r2SCAN gives Ca2Pt2Zn3 in C2/m a shear modulus μ of 29.2 GPa, an E of 76.6 GPa, a Poisson ratio of 0.31, a ρ_calc of 8.07 g/cm3, a bulk modulus of 61.7 GPa and a universal anisotropy index A^U of 1.5.

r2SCAN predicts that InRh4SnZn2 in P4/mmm has a formation energy per atom of -0.54 eV atom⁻¹.

When unstrained BeO (P63mc) is measured, the band gap is 10.5 eV (300 K, average over anisotropy). r2SCAN gives alpha-BeO ([0001], [1-100] shear strain component = +1.8%) a calculated smallest direct gap of 8.485 eV.

r2SCAN gives Ba4Cu2HgO10Tl2 in I4/mmm a shear modulus μ of 30.6 GPa, an E of 81.1 GPa, a Poisson ratio of 0.32, a ρ_calc of 7.47 g/cm3, a bulk modulus of 76.1 GPa and a universal anisotropy index A^U of 0.92.

r2SCAN predicts that CaO3Rh in P21/m has a first-neighbor distance r(Rh–O) of 1.93 Å and a first-neighbor distance r(Ca–O) of 2.32 Å.

r2SCAN predicts that CaCuSe3Tb in Cmcm has a first-neighbor distance r(Cu–Se) of 2.43 Å, a first-neighbor distance r(Tb–Se) of 2.85 Å and a first-neighbor distance r(Ca–Se) of 2.99 Å.

r2SCAN predicts that LaIn7 in Fm-3m has a bulk modulus B0 of 46 GPa.

r2SCAN predicts that Sc2Mn2Si2C in I4/mmm has a largest sphere-integrated spin magnetic moment of 2.61 μB and an energy of the lowest competing magnetic order relative to the lowest altermagnetic order of -167 meV per magnetic atom.

Experimentally, CaF6Zr (cubic ReO3-type) has a bulk modulus of 37 GPa (300 K). r2SCAN gives CaF6Zr in Cmme a first-order pressure coefficient of the electronic gap of 13.4 meV/GPa, a calculated V(dE_g/dV) of -1.31 eV, a calculated logarithmic volume derivative of the minimum direct bandgap of -1.31 eV and a bulk modulus of 97.7 GPa.

PBEsol predicts that a tellurium substitutional on chlorine in ClKO2 in Cmcm (1 in every 8 substituted) has a net spin magnetic moment per cell of 1 μB.

r2SCAN gives Ca3Ni8Y in R3m a total magnetic moment per atom of 0.11 μB/atom.

r2SCAN predicts that As2InKO7 in P-1 has a calculated bandgap of 3.59 eV.